With r2SCAN, we obtain for BaPt2Ge2 [C2/c, no. 15] a DOS at EF of 0.33 per eV per atom.

With r2SCAN, we obtain for CaSi3 [I4/mmm, no. 139] a DOS at EF of 0.28 per eV per atom.

Calculations on PuSi [Pnma, no. 62] with r2SCAN yield a DOS at EF of 0.40 per eV per atom.

Calculations on ZrTa2Te6 [C2/m, no. 12] with r²SCAN+rVV10 yield a DOS at EF of 0.61 per eV per atom.

Calculations on Ti2Al [Pnma, no. 62] with r2SCAN yield a DOS at EF of 0.53 per eV per atom.

With r2SCAN, we obtain for Hf3Co8In [P3m1] a DOS at EF of 0.95 per eV per atom.

With r2SCAN, we obtain for La3Ni2Si7 [Cmmm, no. 65] a DOS at EF of 0.31 per eV per atom.

With r2SCAN, we obtain for LiPa5Se8 [I-4] a DOS at EF of 0.50 per eV per atom.

With r2SCAN, we obtain for Mg2CuAuAs2 [Pm, no. 6] a DOS at EF of 0.028 per eV per atom.

With r²SCAN+U, we obtain for Cs2Cu2IrO6 [R-3m] a DOS at EF of 0.34 per eV per atom.

Calculations on L10 PtZn with r2SCAN yield a DOS at EF of 0.21 per eV per atom.

With r2SCAN, we obtain for Tl2Pd2US4 [C2/m] a DOS at EF of 0.20 per eV per atom.

Calculations on Ba3Pd3In [Cmcm, no. 63] with r2SCAN yield a DOS at EF of 0.72 per eV per atom.

With r2SCAN, we obtain for RhGaAl [I4mm, no. 107] a DOS at EF of 0.28 per eV per atom.

Calculations on LaMn6Ge6 [Immm, no. 71] with r2SCAN yield a DOS at EF of 0.35 per eV per atom.

With r2SCAN, we obtain for SrMg3Rh [P2_1/m, no. 11] a DOS at EF of 0.52 per eV per atom.

With r2SCAN, we obtain for Ta6NiRu [Pm-3] a DOS at EF of 0.63 per eV per atom.

Calculations on CeNiSn2 [Cmcm] with r2SCAN yield a DOS at EF of 0.55 per eV per atom.

With r2SCAN, we obtain for Y3P2Se [Immm, no. 71] a DOS at EF of 0.25 per eV per atom.

Calculations on Zr4N3 [C2/m, no. 12] with r2SCAN yield a DOS at EF of 0.36 per eV per atom.

With r2SCAN, we obtain for Ca3Ge5 [Cmcm, no. 63] a DOS at EF of 0.35 per eV per atom.

Calculations on Ca3Au4Ge4 [Immm, no. 71] with r2SCAN yield a DOS at EF of 0.42 per eV per atom.

With r2SCAN, we obtain for Hf3Zr2Bi2 [C2/m, no. 12] a DOS at EF of 0.67 per eV per atom.

With r²SCAN+rVV10, we obtain for Ta3VSe8 [R-3m] a DOS at EF of 0.35 per eV per atom.

With r2SCAN, we obtain for Sr2Ag3AuSn4 [P-4m2, no. 115] a DOS at EF of 0.38 per eV per atom.

With r²SCAN+U+rVV10, we obtain for RbTi2Cl8 [P-1, no. 2] a DOS at EF of 0.93 per eV per atom.

Calculations on LaCuGa2Si [Imm2, no. 44] with r2SCAN yield a DOS at EF of 0.25 per eV per atom.

Calculations on SrAuSi2 [P2_1/m, no. 11] with r2SCAN yield a DOS at EF of 0.23 per eV per atom.

With r2SCAN, we obtain for PdAu8Zn2 [C2/m] a DOS at EF of 0.30 per eV per atom.

Calculations on YbPdSn [P-62m] with r2SCAN yield a DOS at EF of 1.07 per eV per atom.

Calculations on Th5Sn3 [P6_3/mcm, no. 193] with r2SCAN yield a DOS at EF of 0.55 per eV per atom.

With r2SCAN, we obtain for Sr2Ag4ZnAl3 [P-4m2, no. 115] a DOS at EF of 0.50 per eV per atom.